According to r2SCAN+rVV10, LiBaYCl6 (P-31c, #163) has an energy separation between the two highest valence bands of 0.00 eV.
At the r2SCAN level, VMoPt2 (Cmmm) shows an average QTAIM atomic volume of V of 9.9 Å^3, an average QTAIM atomic volume of Mo of 13.4 Å^3 and an average QTAIM atomic volume of Pt of 17.9 Å^3.
At the r2SCAN level, F on O's site next to P on Si's site in Si2N2O (Cmc21) shows a ΔE relative to the closest pair (lowest found, q = +2, d = 3.34 Å) of -0.58 eV, a ΔE relative to the closest pair (lowest found, q = +2, d = 3.69 Å) of -0.64 eV, a ΔE relative to the closest pair (lowest found, q = +2, d = 3.76 Å) of -0.66 eV and a ΔE relative to the closest pair (lowest found, q = +2, d = 4.0 Å) of -0.68 eV.
At the r2SCAN level, CaZn2Ga (Amm2, #38) shows an enthalpy of formation of -0.36 eV/atom.
At the r2SCAN+rVV10 level, Ba2CaInTe5 (Cmc21) shows a D(E_F) of 0.53 per eV per atom.
At the r2SCAN+rVV10 level, Ac(OH)2I (P2_1/m, #11) shows an energy above the ground-state hull of 0.0 meV/atom, a cohesive energy per atom of 4.77 eV/atom, a density ρ of 6.44 g cm⁻³ and a formation energy per atom including spin-orbit coupling of -2.149 eV/atom.
At the r2SCAN level, CaIrIn (P-62m) shows a partial DOS of Ca 3d states at E_F per eV and Ca atom of 0.15, a partial DOS of Ir 5d states at E_F per eV and Ir atom of 0.42, a partial DOS of In 5s states at E_F per eV and In atom of 0.075 and a partial DOS of In 5p states at E_F per eV and In atom of 0.36.
According to r2SCAN with HSE06 band edges, interstitial H in Ga7AlAs8 (F-43m) (in the growth that favours it most) has a midgap formation energy of 2.16 eV.